DFT-r2SCAN run on Ti2Mn3Si4 (space group No. 64) finished: conventional cell volume (36 atoms) = 476.6 Å³